ScSb3Se3Te3 in R3m by SevenNet-0+D3(BJ) (machine-learned potential) -> unit cell volume (hexagonal axes) 842.0 Å³, number of atoms in the cell 30, volume per atom 28.07 Å³